Simulation summary

HSE06+D3 predicts that CaCuP2O7 (P21/c) has a site-resolved spin magnetic moment of Cu of 0.79 Bohr magnetons.